## hcp HPt
DFT-r2SCAN results
total magnetic moment per atom: 0.0 μ_B/atom

## tetragonal CMo2Si3Ti3 (P4/mmm)
DFT-r2SCAN results
total magnetic moment per atom: 0.0 μ_B/atom